[r²SCAN] tetragonal BaScGa2 in P4/mmm: interband ε2 (0.5 eV) = 21, interband ε2 (0.75 eV) = 13, interband ε2 (1 eV) = 14, interband ε2 (1.25 eV) = 16, interband ε2 (1.5 eV) = 21, interband ε2 (2 eV) = 23
[r²SCAN] MgIn4 in I4/m: interband ε2 (3 eV) = 4.1, interband ε2 (5 eV) = 0.82
[r²SCAN] tetragonal Sc2RuAl in P4/mmm: interband ε2 (3 eV) = 18, interband ε2 (5 eV) = 8.8
[r2SCAN+rVV10] monoclinic BaLa4Te5 in C2/m: interband ε2 (0.5 eV) = 37, interband ε2 (0.75 eV) = 7.9, interband ε2 (1 eV) = 3.3, interband ε2 (1.25 eV) = 2.6, interband ε2 (1.5 eV) = 2.5, interband ε2 (2 eV) = 3.3
[r²SCAN] cubic Ra2AmIrO6 in Fm-3m: interband ε2 (0.5 eV) = 51, interband ε2 (0.75 eV) = 35, interband ε2 (1 eV) = 12, interband ε2 (1.25 eV) = 3.9, interband ε2 (1.5 eV) = 0.94, interband ε2 (2 eV) = 0.10
[r²SCAN] triclinic Ti2Nb6Mo in P-1: interband ε2 (0.5 eV) = 183, interband ε2 (0.75 eV) = 81, interband ε2 (1 eV) = 40, interband ε2 (1.25 eV) = 25, interband ε2 (1.5 eV) = 19, interband ε2 (2 eV) = 18
[r²SCAN] orthorhombic MgPd2Ga5 in Immm: interband ε2 (0.5 eV) = 78, interband ε2 (0.75 eV) = 63, interband ε2 (1 eV) = 44, interband ε2 (1.25 eV) = 32, interband ε2 (1.5 eV) = 28, interband ε2 (2 eV) = 24
[r²SCAN] orthorhombic La3Pd5Si in Imma: interband ε2 (3 eV) = 12, interband ε2 (5 eV) = 8.6